DFT-r2SCAN predicts that Ca$_2$Ni$_4$AgSb$_3$ (#115) has a V/N of 19.1 A^3/atom.
DFT-PBEsol predicts that MgZn2AsClI2 (Pm) has a V/N of 29.3 A^3/atom.